First-principles data

Q: What does r2SCAN give for niobium incorporated on the hafnium sublattice neighboring a hafnium vacancy (Nb_{Hf}–V_{Hf}) in monoclinic HfO2 (remark: Nb_Hf–v_Hf can rearrange into a lower defect)?
A: The metastable ε(1-/2-) − Ev is 0.79 eV and the metastable ε(2-/3-) − Ev is 0.90 eV.

Task: estimate the HSE06 result for Se on As's site next to interstitial H in zinc-blende GaAs in F-43m.
Answer: metastable ε(2+/1+) − Ev 0.94 eV and metastable Ec − ε(2+/1+) 0.41 eV

Q: What does r2SCAN give for nitrogen incorporated on the oxygen sublattice neighboring hydrogen in an interstitial position (N_{O}–H_{i}) in cubic Sc2O3?
A: The metastable ε(4+/3+) − Ev is 0.22 eV, the metastable ε(3+/2+) − Ev is 0.58 eV, the metastable ε(2+/1+) − Ev is 0.72 eV, the metastable ε(1+/0) − Ev is 0.37 eV and the metastable ε(1-/2-) − Ev is 2.71 eV.

Q: What does r2SCAN give for an oxygen vacancy neighboring a titanium vacancy (V_{O}–V_{Ti}) in anatase TiO2 (remark: the host may rearrange around v_O–v_Ti(+1); the host may rearrange around v_O–v_Ti(0))?
A: The metastable ε(1+/0) − Ev is 0.91 eV.

Q: What does PBE0 give for oxygen incorporated on the nitrogen sublattice neighboring sulfur incorporated on the nitrogen sublattice (O_{N}–S_{N}) in c-BN?
A: The metastable ε(2+/1+) − Ev is 4.73 eV and the metastable ε(1+/0) − Ev is 4.69 eV.

Q: What does HSE06 give for an oxygen vacancy neighboring a zirconium vacancy (V_{O}–V_{Zr}) in hafnium zirconium oxide (HfZrO4) in Pc, #7 (ordered alloy phase) (remark: v_O–v_Zr(-6) may not be converged)?
A: The metastable ε(5-/6-) − Ev is 5.48 eV and the metastable Ec − ε(5-/6-) is 0.11 eV.

Q: What does PBE0 give for an oxygen vacancy neighboring an oxygen vacancy (V_{O}–V_{O}) in ZrSiO4 in I41/amd, #141?
A: The metastable ε(0/1-) − Ev is 6.24 eV and the metastable ε(1-/2-) − Ev is 6.26 eV.

Task: estimate the HSE06 result for Te on As's site next to interstitial H in zinc-blende AlAs in F-43m (remark: Te_As–H_i(+2) is lower with its parts further apart).
Answer: metastable ε(2+/1+) − Ev 1.03 eV and metastable Ec − ε(2+/1+) 1.06 eV

Q: What does HSE06 give for Be on Ga's site next to P on N's site in wurtzite GaN in P63mc (remark: Be_Ga–P_N can rearrange into a lower defect)?
A: The metastable ε(4+/3+) − Ev is 0.11 eV, the metastable Ec − ε(4+/3+) is 3.09 eV, the metastable ε(3+/2+) − Ev is 0.46 eV, the metastable Ec − ε(3+/2+) is 2.73 eV, the metastable ε(2+/1+) − Ev is 0.27 eV and the metastable Ec − ε(2+/1+) is 2.93 eV.

Task: estimate the r2SCAN result for carbon incorporated on the nitrogen sublattice neighboring scandium incorporated on the aluminum sublattice (C_{N}–Sc_{Al}) in aluminum nitride (AlN).
Answer: metastable ε(3+/2+) − Ev -0.05 eV, metastable ε(2+/1+) − Ev -0.45 eV and metastable ε(1+/0) − Ev 0.03 eV

Task: estimate the r2SCAN result for tin incorporated on the indium sublattice neighboring an indium vacancy (Sn_{In}–V_{In}) in cubic In2O3 (remark: the host may rearrange around Sn_In–v_In(+1)).
Answer: metastable ε(1+/0) − Ev 1.08 eV

Q: What does HSE06 give for nitrogen incorporated on the oxygen sublattice neighboring an oxygen vacancy (N_{O}–V_{O}) in hafnon (HfSiO4) (remark: the host may rearrange around N_O–v_O(+6); N_O–v_O(+6) may not be converged)?
A: The metastable ε(6+/5+) − Ev is 1.21 eV and the metastable Ec − ε(6+/5+) is 6.03 eV.

Q: What does r2SCAN give for Zr on Y's site next to interstitial H in cubic Y2O3 in Ia-3?
A: The metastable ε(2+/1+) − Ev is 3.87 eV and the metastable ε(1+/0) − Ev is 0.90 eV.

Q: What does HSE06 give for In on Ge's site next to interstitial F in diamond-cubic Ge in Fd-3m?
A: The metastable ε(1-/2-) − Ev is 0.19 eV and the metastable Ec − ε(1-/2-) is 0.56 eV.